DFT results

Crystal & Space group & Functional & Remark & Result \\
\hline
C15H14N2O2S & #2 & r2SCAN+rVV10 & - & energy above hull 201 meV/atom; cohesive energy 5.03 eV/atom; density 1.43 g/cm³ \\
C11H12BrClN2O2 & #2 & r2SCAN+rVV10 & - & energy above hull 255 meV/atom; cohesive energy 4.75 eV/atom; density 1.74 g/cm³ \\
C5H11IN2OS & #2 & r2SCAN+rVV10 & - & energy above hull 135 meV/atom; cohesive energy 4.14 eV/atom; density 1.99 g/cm³; formation energy with spin-orbit coupling -0.275 eV/atom \\
B2 Ge1 O8 Sm2 & #60 & DFT (r2SCAN) & 4f levels left out & energy above hull 0.0 meV/atom; density 6.13 g/cm³ \\
Br2 F2 U1 & #12 & r2SCAN+rVV10 & - & energy above hull 55 meV/atom; cohesive energy 4.91 eV/atom; density 5.53 g/cm³; formation energy with spin-orbit coupling -2.759 eV/atom \\
As2 Ba1 Co2 O8 & #2 & r2SCAN+U & - & energy above hull 72 meV/atom; density 4.97 g/cm³ \\
Br8 Cu3 Pd1 & #12 & r2SCAN+U+rVV10 & - & energy above hull 9 meV/atom; density 5.05 g/cm³ \\
Fr2BePo2 & Ibam & r2SCAN+rVV10 & - & energy above hull 0.0 meV/atom; density 6.66 g/cm³; formation energy with spin-orbit coupling -0.668 eV/atom \\